First-principles data

C15 ZrFe2 / PET-OMat-S (machine-learned potential) / unit cell volume: 347.5 Å³ / number of atoms in the cell: 24 / volume per atom: 14.48 Å³
trigonal HfSSe (P3m1, trigonal) / DFT-LDA / unit cell volume (Z = 1): 65.82 Å³ / volume per atom: 21.94 Å³
cubic W3Co (Pm-3n, cubic) / MACE-MPA-0 (machine-learned potential) / unit cell volume: 117.6 Å³ / number of atoms in the cell: 8 / volume per atom: 14.71 Å³
gamma′-GaSe (R-3m) / r2SCAN+rVV10 / unit cell volume (hexagonal axes): 295.2 Å³ / number of formula units Z: 6
orthorhombic cobalt monophosphide (Pnma, orthorhombic) / GGA-PBEsol / unit cell volume (8 atoms): 88.48 Å³
monoclinic strontium pyrotantalate (C2/m, monoclinic) / DFT-LDA / unit cell volume (22 atoms): 377.1 Å³
tetragonal AuInF5 (P4/n, tetragonal) / HSE06+D3(BJ) / unit cell volume: 222.5 Å³ / number of atoms in the cell: 14
orthorhombic RbNa2P (Pmmn, orthorhombic) / r2SCAN+rVV10 / unit cell volume: 234.6 Å³ / number of formula units Z: 2 / volume per atom: 29.33 Å³
tetragonal AgAuAl2Se4 (I-4, tetragonal) / r2SCAN+D3(BJ) / unit cell volume: 384.0 Å³ / number of atoms in the cell: 16
orthorhombic Sc2ZrSe4 (Cmmm, orthorhombic) / MS1 / unit cell volume: 320.5 Å³ / number of atoms in the cell: 14
VW2Se6 (P-31m) / BEEF-vdW / unit cell volume: 201.3 Å³ / number of formula units Z: 1 / volume per atom: 22.36 Å³
Sc3Ru2Al (P4/mmm) / GGA-PBEsol / unit cell volume (6 atoms): 101.8 Å³ / volume per atom: 16.96 Å³
orthorhombic BaLa2SnTe2 (Cmcm, orthorhombic) / r²SCAN / unit cell volume: 877.0 Å³ / number of formula units Z: 4
cubic Np3Te4 (I-43d, cubic) / r2SCAN+rVV10 / unit cell volume: 842.8 Å³ / number of atoms in the cell: 28
cubic ZrVCr4 (F-43m, cubic) / mBEEF / unit cell volume: 318.8 Å³ / number of formula units Z: 4
tetragonal Hf2ZrO6 (I4/mmm, tetragonal) / SevenNet-l3i5 (machine-learned potential) / unit cell volume: 199.2 Å³ / number of formula units Z: 2 / volume per atom: 11.06 Å³